rhombohedral Ga4In3N4As3 (space group R3m, #160) by SevenNet-l3i5 (machine-learned potential) (remark: without LO-TO splitting) => maximum zone-center phonon frequency (no LO-TO splitting) 507 cm-1